Computed values

With r2SCAN meta-GGA, we obtain for rhombohedral AgPb2IrO6 (R3) a plasma frequency of 0.66 eV, a rms Fermi velocity of 1.23 ×10⁵ m/s, a resistivity times mean free path of 157 ×10⁻¹⁶ Ω m², a lowest plasma frequency of 0.54 eV, a highest plasma frequency of 0.71 eV and a resistivity times mean free path along best axis of 138 ×10⁻¹⁶ Ω m².
Calculations on rhombohedral SrCaRhGa (R3m) with DFT (PBEsol) yield a lowest optical phonon at the zone centre (negative if imaginary) of 80.80 cm⁻¹, a resistivity from phonons at 300 K (in the basal plane) of 25.03 μΩ cm, a resistivity from phonons at 300 K (along c) of 41.88 μΩ cm, an electron-phonon coupling constant λ of 0.379 and an electrons' mean free path at 300 K of 6.569 nm.
Calculations on tetragonal ScZn12 (I4/mmm) with r2SCAN meta-GGA yield a highest phonon energy of 37 meV.
With r2SCAN meta-GGA, we obtain for monoclinic Sc2Al3Si2 (C2/m) a nearest neighbours (Si–Si) of 2.33 Å, a nearest neighbours (Al–Si) of 2.53 Å and a nearest neighbours (Sc–Si) of 2.73 Å.
Calculations on tetragonal LaIrGeN (P4/nmm) with r2SCAN meta-GGA yield a shear modulus of 76.5 GPa, a Young's modulus of 197 GPa, a Poisson ratio of 0.29, a density of 9.92 g/cm³, a hydrostatic bulk modulus of 155 GPa and a universal anisotropy index of 0.11.
Calculations on cubic Hf2FeIr (Fm-3m) with r2SCAN meta-GGA yield a site moments (Hf) of -0.21 μB, a site moments (Fe) of 1.77 μB and a site moments (Ir) of 0.16 μB.
Calculations on CuNi3O6 (Cmmm) with HSE06 hybrid DFT yield a sizes of the largest moments within atomic spheres (Ni) of 0.82 μB and a sizes of the largest moments within atomic spheres (Cu) of 0.14 μB.
With r2SCAN+rVV10 and r2SCAN, we obtain for rhombohedral ZnInAsSe (R3m) a largest longitudinal e of 0.07 C/m², a largest longitudinal d of 0.8 pC/N, a largest shear d of 1.5 pC/N, a size of hydrostatic d of 0.7 pC/N, a largest longitudinal g of 7.3 mV m/N and a largest thickness coupling k2 of 0.0 %.
Calculations on orthorhombic SrYAuSe2S (Cmcm) with HSE06 hybrid DFT yield a calculated band gap of 2.08 eV.
With HSE06+SOC, we obtain for electrons as charge carriers in hexagonal WSe2 (P-6m2) a Seebeck coefficient at 600 K (doping 1e+18 per cm³) of -654 μV/K, a Seebeck coefficient at 600 K (doping 1e+19 per cm³) of -456 μV/K, a Seebeck coefficient at 600 K (doping 1e+20 per cm³) of -266 μV/K and a Seebeck coefficient at 600 K (doping 1e+21 per cm³) of -115 μV/K.
With r2SCAN meta-GGA, we obtain for orthorhombic Mo3Cr2MnB4 (Amm2) a mean Bader basin volume (Mo) of 12.6 Å³, a mean Bader basin volume (Cr) of 9.8 Å³, a mean Bader basin volume (Mn) of 9.4 Å³ and a mean Bader basin volume (B) of 8.9 Å³.
With r2SCAN+rVV10, we obtain for Ca3AlSb3 (Cmce) a formation energy of -0.99 eV per atom.
Calculations on a bilayer with BiOCl on top of PtSe2 with r2SCAN+rVV10 with HSE06 band edges yield an electron barrier from the lower sheet into the upper of -0.564 eV.
Calculations on rhombohedral BiZnO3 (R3) with G0W0@r2SCAN (with r2SCAN's spin-orbit coupling added) yield a calculated least direct gap by G0W0 with spin-orbit coupling of 2.26 eV and a calculated excess of the least direct gap over the band gap by G0W0 with spin-orbit coupling of 0.72 eV.
Calculations on Fm-3m CaF2(110) covered by F-43m AlP(110), fit 4 with r2SCAN+rVV10 with HSE06 band edges yield a valence offset (film less substrate) of 4.93 eV and a conduction offset (film less substrate) of -2.30 eV.
Calculations on hexagonal Pd6Ag2Ge (P-62m) with r2SCAN meta-GGA yield a field gradient Vzz (Ag) of 2.25 ×10²¹ V/m², a field gradient's asymmetry (Ag) of 0.00, a field gradient Vzz (Ge) of 6.85 ×10²¹ V/m², a field gradient's asymmetry (Ge) of 0.00, a quadrupole coupling size (Ge) of 32.5 MHz and a highest NQR line (Ge) of 5.41 MHz.
Calculations on a phosphorus monovacancy (V_P) in tetragonal BaZnPF (P4/nmm) with r2SCAN with HSE06 band edges (remark: further charges may be stable) yield a transition level above valence band (+1/0) of 1.21 eV and a transition level below conduction band (+1/0) of 0.01 eV.
Calculations on a (100)-oriented surface of cubic Yb4As3 (top layer a half-occupied layer of As, then 2 Yb) with r2SCAN+rVV10 yield an outer atoms move out from slab middle (As) of -0.19 Å.
With r2SCAN+rVV10, we obtain for triclinic C24H12B2N4S4 (P-1) a formation energy of 0.12 eV per atom.
With r2SCAN+rVV10, we obtain for monoclinic PtSbSe4 (C2/m) a colour CIELAB (L*) of 72, a colour CIELAB (a*) of 1, a colour CIELAB (b*) of -5 and a colour CIELAB (C*) of 5.
Calculations on monoclinic Mg3Zn2CdCl6 (C2/m) with DFT (PBEsol) (remark: doubtful: it relaxed to a cell whose proportions differ from the given one's by over 8%) yield a formation energy of -1.19 eV per atom.
Calculations on monoclinic In2Sn2Se5 (C2/m) with r2SCAN+rVV10 yield a gap slope with pressure of -116 meV/GPa, a calculated gap slope with log volume of 1.99 eV and a hydrostatic bulk modulus of 17.2 GPa.
Calculations on a neutral titanium antisite on the indium site (Ti_In) in cubic Ti3In (Pm-3m) (32-atom supercell) with r2SCAN meta-GGA yield a mean outward shift of the defect site's first shell of neighbours of -0.055 Å and a largest shift of a host atom of 0.055 Å.
Calculations on MgMnPtO6 (P-31c) with HSE06 hybrid DFT yield a calculated band gap of 0.00 eV.